Mo$_{2}$Si (space group I4/mmm, #139) / r²SCAN-L / formation energy per atom: -0.10 eV atom⁻¹
TlHoS$_{2}$ (space group R-3m, #166) / r²SCAN and r²SCAN+rVV10 / ε$_{s}$: 21.9
Sc$_{2}$Zr$_{2}$N$_{3}$, thin film exposing the (001) face, ≈11-Å-thick layer with the outermost Zr substituted by Sn, indices in the ordered crystal's lattice basis / HSE06 / DOS within ~0.2 eV of E$_{F}$: 0.292 states/eV per atom
Tl2CdO2 (space group P-3m1), elements: metals / r²SCAN / ΔE for the lowest-energy site swap of two unlike atoms: 1.73 eV